Calculated properties

crystal & symmetry & method & bare plasma frequency ωpl [eV] & vF,rms [×10⁵ m/s] & product of resistivity and mean free path [×10⁻¹⁶ Ω m²] & ħω_p,min [eV] & max. plasma freq. [eV] & ρ × λ (best axis) [×10⁻¹⁶ Ω m²] \\
\hline
HfVSi & Pnma & r²SCAN & 3.17 & 3.21 & 16.9 & 2.52 & 3.79 & 11.5 \\
Sc5Mg2Rh2Cu & P4/mbm, No. 127 & r²SCAN & 2.79 & 2.81 & 20.0 & 2.24 & 3.64 & 13.3 \\